Computed values

Task: estimate the EAM (force field) result for TaTiMo₂ (P2/m, no. 10).
Answer: lowest optical phonon at the zone centre (negative if imaginary) 104.2 cm⁻¹

Q: What does DFT-PBEsol give for Pd₂GaAl (Fm-3m, no. 225)?
A: The density is 9.07 g/cm³ and the states at Fermi level is 0.34 per eV per atom.